Computed values

Formula & Symmetry & Theory & Result \\
\hline
TaNbC$_{2}$ & P4/mmm, tetragonal & PBE & unit cell volume 44.58 Å³; number of formula units Z 1; volume per atom 11.14 Å³ \\
half-Heusler PtMgSb & - & HSE06 & unit cell volume (Z = 4) 247.7 Å³ \\
hexagonal C40 TiSi$_{2}$ & - & r²SCAN+rVV10 & unit cell volume (9 atoms) 125.5 Å³ \\
MnSrSO$_{6}$ & P312, trigonal & r2SCAN & unit cell volume (9 atoms) 105.1 Å³ \\
PtO$_{2}$ & R-3m, rhombohedral & r²SCAN+rVV10 & unit cell volume (hexagonal axes, 9 atoms) 106.3 Å³ \\
BiIn2SbTe6 & Cm & HSE06+D3(BJ) & unit cell volume 607.1 Å³; number of atoms in the cell 20 \\
Ag2In2Sb & P-3m1 & HSE06 & unit cell volume (5 atoms) 123.1 Å³ \\
CsRb2NpBr8 & P2/m & r²SCAN+rVV10 & unit cell volume (Z = 1) 507.7 Å³ \\
FeRbAs & P4/nmm, tetragonal & r2SCAN & unit cell volume 197.8 Å³; number of atoms in the cell 6 \\
Al$_{4}$IrYSi$_{2}$ & P4/mmm, tetragonal & HSE06 & unit cell volume (8 atoms) 141.1 Å³ \\
ordered AgZnIn$_{0.75}$Ga$_{0.25}$ & P3m1, trigonal & PBEsol & unit cell volume (12 atoms) 214.3 Å³ \\
Yb2ScTaO6 & R3 & r2SCAN & unit cell volume (hexagonal axes) 376.2 Å³; number of atoms in the cell 30; volume per atom 12.54 Å³ \\